Computed values

1. Ca2SeTe [P-6m2]: DFT (PBEsol) S at 298.15 K 160.44 J/(mol K)
2. rutile SnO2 [P42/mnm]: DFT (PBEsol) S at 298.15 K 56.10 J/(mol K); vs experimental value: standard entropy = 49 J/(mol K) (tetragonal, 298.15 K)
3. GaAlN2 [P3m1]: DFT (PBEsol) S at 298.15 K 54.00 J/(mol K)
4. B2PN [I-42d]: DFT (r2SCAN) S at 298.15 K 27.456 J/(mol K)
5. SrCdO2 [R-3m]: DFT (PBEsol) S at 298.15 K 111.16 J/(mol K), mean high-frequency relative permittivity 4.906, direction-averaged n(0) 2.215, birefringence Δn (n_e − n_o) -0.078
6. delafossite AgAlO2 [R-3m], at 6 GPa: PET-OMAD-S (machine-learned potential) S at 298.15 K 68.84 J/(mol K)
7. V2Ru [I4/mmm]: PET-OMAD-S (machine-learned potential) S at 298.15 K 76.14 J/(mol K)
8. CuSiSbS [R3m]: DFT (PBEsol) S at 298.15 K 124.60 J/(mol K)